First-principles data

TaRh2 intermetallic [No. 65]
functional: PET-OMat-S (machine-learned potential)
cell volume V: 182.5 Å³
number of formula units Z: 4

tungsten rhenium oxide (W2ReO9) [No. 65]
functional: PET-OMAD-S (machine-learned potential)
cell volume (Z = 2): 326.2 Å³

La6Zn5Ga intermetallic [No. 65]
functional: r2SCAN
conventional cell volume: 637.0 Å³
number of formula units Z: 2

cubic ZnIn2S4 [Fd-3m]
functional: SevenNet-l3i5 (machine-learned potential)
conventional cell volume (56 atoms): 1242 Å³
volume per atom: 22.19 Å³

tantalum dihydride [No. 62]
functional: r2SCAN
unit cell volume (Z = 4): 90.72 Å³

vanadium monoxide [No. 38]
functional: r2SCAN
volume of the conventional unit cell: 233.8 Å³
number of formula units Z: 12

Ga2GeTe [No. 122]
functional: r2SCAN+rVV10
unit cell volume: 418.6 Å³
number of atoms in the cell: 16

Ru4IrPtNi2Al8 [No. 42]
functional: r2SCAN
volume of the unit cell (64 atoms): 834.8 Å³

Ti2NbN3 [Immm]
functional: SevenNet-l3i5 (machine-learned potential)
volume of the conventional unit cell: 120.9 Å³
number of atoms in the cell: 12
volume per atom: 10.07 Å³

TaNi7 intermetallic [No. 225]
functional: EAM (force field)
unit cell volume: 366.4 Å³
number of atoms in the cell: 32

CaLaIr2Sn2 [P4mm]
functional: r2SCAN+rVV10+SOC
volume of the unit cell (6 atoms): 142.3 Å³

La4Ge2SSe [No. 65]
functional: HSE06
unit cell volume: 458.7 Å³
number of atoms in the cell: 16
volume per atom: 28.67 Å³

wurtzite gallium(III) nitride
functional: PW91
unit cell volume (4 atoms): 48.39 Å³
volume per atom: 12.10 Å³

AlGa4PAs4 [No. 8]
functional: SevenNet-l3i5+D3(BJ) (machine-learned potential)
volume of the conventional unit cell: 445.2 Å³
number of atoms in the cell: 20
volume per atom: 22.26 Å³

platinum nickel silicide (PtNi3Si4) [No. 146]
functional: PET-OMat-S (machine-learned potential)
conventional cell volume (hexagonal axes, 24 atoms): 295.8 Å³

SbAt3 [No. 148]
functional: optB88-vdW
cell volume (hexagonal axes): 1117 Å³
number of atoms in the cell: 24

Ga2SiO5 [Pnma]
functional: GFN1-xTB (tight binding)
unit cell volume (32 atoms): 390.8 Å³
volume per atom: 12.21 Å³

TaNbPd2 intermetallic [No. 123]
functional: PET-OMat-S (machine-learned potential)
unit-cell volume: 65.63 Å³
number of formula units Z: 1

rutile germania [No. 136]
functional: PBEsol+D3(BJ)
cell volume (Z = 2): 56.24 Å³
volume per atom: 9.374 Å³

Ba2Nb2O5N [P4/mmm]
functional: PBEsol
volume of the unit cell (10 atoms): 135.6 Å³

actinium trihydride [No. 225]
functional: r2SCAN
volume of the unit cell (Z = 4): 196.6 Å³
volume per atom: 12.29 Å³

CsAgBr2I [No. 139]
functional: PBEsol
cell volume (20 atoms): 658.7 Å³

Hg3SeTe2 [No. 156]
functional: PET-MAD-S 1.6 (machine-learned potential)
volume of the unit cell (Z = 1): 201.7 Å³

cesium nickel indium fluoride (CsNiInF6) [No. 74]
functional: PBE+U
volume of the unit cell: 636.1 Å³
number of atoms in the cell: 36